Calculated properties

With GGA-PBEsol, we obtain for BaRaPd2O6 [P3m1, #156] a lowest optical phonon frequency at Γ (imaginary shown as negative) of 73.34 1/cm, a relative permittivity εr (electronic contribution, averaged over directions) of 5.694, a mean long-wavelength refractive index of 2.386 and a signed birefringence (nε − nω) of 0.654.